Computed values

## MnCo3 in Cmcm, #63
r²SCAN results
heat of formation: -0.11 eV per atom